Simulation summary

Task: estimate the DFT-r2SCAN result for InScZnZr (#47).
Answer: enthalpy of formation -0.4 eV atom⁻¹

Q: What does DFT-r2SCAN give for CrGeNb (#62)?
A: The enthalpy of formation is -0.3 eV atom⁻¹.

Task: estimate the DFT-r2SCAN result for C4S8Ta8V (#166).
Answer: enthalpy of formation -1.1 eV atom⁻¹

Task: estimate the DFT-r2SCAN result for FO4PSn (#15).
Answer: enthalpy of formation -2.3 eV atom⁻¹

Task: estimate the DFT-r2SCAN result for CrMoNi (#74).
Answer: enthalpy of formation 0.2 eV atom⁻¹

Q: What does DFT-r2SCAN give for La3AmZr4O14 (R-3m)?
A: The enthalpy of formation is -3.7 eV atom⁻¹.

Q: What does DFT-r2SCAN give for B7MnSc3 (#63)?
A: The enthalpy of formation is -0.8 eV atom⁻¹.

Task: estimate the DFT-r2SCAN result for Cu2Ra2S5U (#12).
Answer: enthalpy of formation -1.7 eV atom⁻¹

Task: estimate the DFT-r2SCAN result for Al2As2Ni15Zn12 (#12).
Answer: enthalpy of formation -0.3 eV atom⁻¹

Task: estimate the DFT-r2SCAN result for IrRuY2 (#123).
Answer: enthalpy of formation -0.6 eV atom⁻¹

Q: What does r²SCAN+rVV10 give for RbAgPaTe3 (P21/m)?
A: The enthalpy of formation is -1.0 eV atom⁻¹.

Task: estimate the r²SCAN+rVV10 result for NiAs-type MgS (P63/mmc).
Answer: enthalpy of formation -1.7 eV atom⁻¹
In experiments on MgS (rock salt, Fm-3m), the formation enthalpy is -346 kJ/mol.

Task: estimate the DFT-PBEsol result for BaFeLa2 (#160).
Answer: enthalpy of formation 0.2 eV atom⁻¹

Q: What does DFT-r2SCAN give for MoN2Si (#156)?
A: The enthalpy of formation is -0.7 eV atom⁻¹.

Task: estimate the DFT-PBEsol result for Ge2NbTaV (#26).
Answer: enthalpy of formation -0.4 eV atom⁻¹

Q: What does DFT-r2SCAN give for Hf2Y (#166)?
A: The enthalpy of formation is 0.1 eV atom⁻¹.